Zr3Pt4As4 in I-42m
functional: PBEsol
c13: 107.0 GPa
c33: 168.2 GPa
c44: 51.69 GPa
Poisson's ratio (Hill): 0.350
longitudinal sound speed in the polycrystalline material: 4.293 km/s
transverse acoustic velocity vT in polycrystalline form: 2.061 km/s

Pd2PtAu in P4/mmm
functional: PBEsol
c13: 195.3 GPa
c33: 244.9 GPa
c44: 80.17 GPa
Poisson's ratio (Hill): 0.389
longitudinal sound speed in the polycrystalline material: 4.151 km/s
transverse acoustic velocity vT in polycrystalline form: 1.773 km/s

ScZrP2 in P4/mmm
functional: HSE06
c13: 38.20 GPa
c33: 313.5 GPa
c44: 62.38 GPa
Poisson's ratio (Hill): 0.231
longitudinal sound speed in the polycrystalline material: 7.301 km/s
transverse acoustic velocity vT in polycrystalline form: 4.319 km/s

MgLaAuP2 in P3m1
functional: r2SCAN
c13: 44.37 GPa
c33: 130.5 GPa
c44: 30.85 GPa
Poisson's ratio (Hill): 0.275
longitudinal sound speed in the polycrystalline material: 4.581 km/s
transverse acoustic velocity vT in polycrystalline form: 2.552 km/s

MnAl2B2 in P4/mbm
functional: PBEsol
c13: 102.5 GPa
c33: 345.6 GPa
c44: 108.2 GPa
max. atomic spin moment ms: 0.388 Bohr magnetons
Poisson's ratio (Hill): 0.233
longitudinal sound speed in the polycrystalline material: 9.152 km/s

NbCd2 in P6/mmm
functional: PBEsol
c13: 92.43 GPa
c33: 155.9 GPa
c44: 58.04 GPa
free-carrier plasma energy averaged over all directions: 3.451 eV
bare in-plane plasma frequency ωp,ab: 2.731 eV
c-axis Drude plasma frequency: 4.562 eV

Ca2Ga2S5 in P-3m1
functional: rVV10
c13: 21.49 GPa
c33: 62.93 GPa
c44: 15.84 GPa
Poisson's ratio (Hill): 0.285

TaAu2 in P6/mmm
functional: PBEsol+SOC
c13: 116.3 GPa
c33: 422.9 GPa
c44: 42.86 GPa
Poisson's ratio (Hill): 0.351
longitudinal sound speed in the polycrystalline material: 4.092 km/s
transverse acoustic velocity vT in polycrystalline form: 1.959 km/s

SrPbMgH6 in P3m1
functional: r2SCAN
c13: 18.18 GPa
c33: 70.13 GPa
c44: 20.89 GPa
Poisson's ratio (Hill): 0.214
longitudinal sound speed in the polycrystalline material: 3.666 km/s
transverse acoustic velocity vT in polycrystalline form: 2.210 km/s